First-principles data

HfTi4Te8 [C2, #5] by r2SCAN+rVV10 → mean Bader effective charge QB of Hf 1.80 e, mean Bader effective charge QB of Ti 1.43 e, mean Bader effective charge QB of Te -0.94 e
Y2MgCu9 [R-3m] by r2SCAN meta-GGA → mean Bader effective charge QB of Y 1.52 e, mean Bader effective charge QB of Mg 1.57 e, mean Bader effective charge QB of Cu -0.51 e